Computed values

BHfRh3 (space group Pm-3m) | r2SCAN meta-GGA | CIELAB lightness L*: 72 | a* coordinate in CIELAB color space: 6 | CIELAB yellow-blue coordinate b*: -13 | CIELAB chroma C*: 14